Calculated properties

r2SCAN gives Tl2CuBeF6 [No. 15] a volume of the conventional unit cell (40 atoms) of 626.0 Å³.
r²SCAN+rVV10 predicts that CsInSiS4 [C2] has a volume of the conventional unit cell (Z = 2) of 421.5 Å³.
PBEsol predicts that La2In2Zn2TeSe5 [No. 6] has a volume of the conventional unit cell of 355.5 Å³, a number of atoms in the cell of 12 and a volume per atom of 29.62 Å³.
r²SCAN+rVV10 gives Rb2NaLiTe2 [No. 129] a volume of the conventional unit cell of 410.2 Å³, a number of formula units Z of 2 and a volume per atom of 34.18 Å³.
vdW-DF3-opt1 gives A15 W a volume of the conventional unit cell (8 atoms) of 128.3 Å³.
PBEsol predicts that Sn2GeSi [Pmm2] has a volume of the conventional unit cell (4 atoms) of 110.3 Å³.
r2SCAN gives Y2MgRu5B2 [No. 127] a volume of the conventional unit cell of 289.6 Å³, a number of formula units Z of 2 and a volume per atom of 14.48 Å³.
r2SCAN gives Li3Ca2IrO6 [No. 12] a volume of the conventional unit cell (Z = 2) of 269.0 Å³ and a volume per atom of 11.21 Å³.
r2SCAN predicts that Ca2HgGa [No. 11] has a volume of the conventional unit cell of 214.2 Å³ and a number of formula units Z of 2.
PBE gives NaCl-type HoS a volume of the conventional unit cell (8 atoms) of 165.4 Å³.
MS0 predicts that Pt3Ag2 [No. 164] has a volume of the conventional unit cell of 76.87 Å³, a number of atoms in the cell of 5 and a volume per atom of 15.37 Å³.
r2SCAN predicts that Na2PtTe2 [No. 36] has a volume of the conventional unit cell (20 atoms) of 549.4 Å³ and a volume per atom of 27.47 Å³.